First-principles data

1. tetragonal Ba$_{3}$GeSe$_{4}$ (#123): DFT-PBEsol (remark: doubtful) hole eff. mass (directional harmonic avg.) 0.540 m_e